Calculated properties

tetragonal Sc3Pt5 (space group P4/mmm) | PBE | formation energy: -1.09 eV/atom